| formula | symmetry | method | atomization energy per atom [eV per atom] |
|---|---|---|---|
| monoclinic CuCd(SeO3)2 | P2_1/c, monoclinic | DFT (r2SCAN) | 3.65 |